CAM-B3LYP run on Hg2CdMg2Te5 (F222) (remark: doubtful: it includes the strain energy of another functional's geometry) finished: energy relative to the C222 order = -2.686 meV/atom